{"compound": "trigonal YMgIr2Ga2", "space_group": "P-3m1", "method": "r²SCAN", "spectral extent of optical hyperbolicity [eV]": 0.00, "mean interband ε″ (800–2500 nm)": 32}
{"compound": "orthorhombic Ca3LaPd2", "space_group": "Pmc21", "method": "r²SCAN", "spectral extent of optical hyperbolicity [eV]": 0.00, "mean interband ε″ (800–2500 nm)": 38}
{"compound": "tetragonal YMg9Pd2", "space_group": "I41/amd", "method": "r²SCAN", "spectral extent of optical hyperbolicity [eV]": 0.00, "mean interband ε″ (800–2500 nm)": 43}
{"compound": "tetragonal Th2Cu", "space_group": "I4/mcm", "method": "r²SCAN", "spectral extent of optical hyperbolicity [eV]": 0.00, "mean interband ε″ (800–2500 nm)": 83}
{"compound": "orthorhombic Zr2Mn2In", "space_group": "Cmmm", "method": "r²SCAN", "spectral extent of optical hyperbolicity [eV]": 0.00, "mean interband ε″ (800–2500 nm)": 32}
{"compound": "rhombohedral LaAu9Sn2", "space_group": "R-3m", "method": "r²SCAN", "spectral extent of optical hyperbolicity [eV]": 0.00, "mean interband ε″ (800–2500 nm)": 53}
{"compound": "tetragonal InGa5Al", "space_group": "P4/mmm", "method": "r²SCAN", "spectral extent of optical hyperbolicity [eV]": 0.00, "mean interband ε″ (800–2500 nm)": 100}
{"compound": "tetragonal Ca2NiZn3Ga4", "space_group": "P-4m2", "method": "r²SCAN", "spectral extent of optical hyperbolicity [eV]": 0.00, "mean interband ε″ (800–2500 nm)": 31}
{"compound": "monoclinic Mg8Ag2Au", "space_group": "C2/m", "method": "r²SCAN", "spectral extent of optical hyperbolicity [eV]": 0.00, "mean interband ε″ (800–2500 nm)": 41}
{"compound": "monoclinic Sc4Ir2In5", "space_group": "P2/m", "method": "r²SCAN", "spectral extent of optical hyperbolicity [eV]": 0.00, "mean interband ε″ (800–2500 nm)": 42}
{"compound": "BaZn2", "space_group": "Imma", "method": "r²SCAN", "spectral extent of optical hyperbolicity [eV]": 0.00, "mean interband ε″ (800–2500 nm)": 36}
{"compound": "tetragonal NbNi6Te2", "space_group": "I4mm", "method": "r²SCAN", "spectral extent of optical hyperbolicity [eV]": 0.00, "mean interband ε″ (800–2500 nm)": 42}
{"compound": "tetragonal YPdSb2", "space_group": "P4/nmm", "method": "r²SCAN", "spectral extent of optical hyperbolicity [eV]": 0.00, "mean interband ε″ (800–2500 nm)": 38}
{"compound": "hexagonal TbCuGe", "space_group": "P63mc", "method": "r²SCAN", "spectral extent of optical hyperbolicity [eV]": 0.09, "mean interband ε″ (800–2500 nm)": 24}
{"compound": "NbNi6Cu5", "space_group": "P2/m", "method": "r²SCAN", "spectral extent of optical hyperbolicity [eV]": 0.00, "mean interband ε″ (800–2500 nm)": 60}
{"compound": "orthorhombic LaNi2Al10", "space_group": "Cmcm", "method": "r²SCAN", "spectral extent of optical hyperbolicity [eV]": 0.00, "mean interband ε″ (800–2500 nm)": 67}